Calculated properties

* LiAlP2S6 (space group P312): r2SCAN+rVV10 cell volume V 195.6 Å³, number of formula units Z 1